Simulation summary

- Mo2RhPt [P4mm]: DFT-PBEsol bulk modulus 283 GPa